Simulation summary

Q: What does r2SCAN meta-GGA give for Zr5Ru [C2/m]?
A: The ε″ (interband, 3 eV) is 17 and the ε″ (interband, 5 eV) is 10.

Q: What does r2SCAN meta-GGA give for La3Co [Pnma]?
A: The (ρλ)_max (worst transport axis) is 39.6 ×10⁻¹⁶ Ω m² and the spin polarization of the current is 22 %.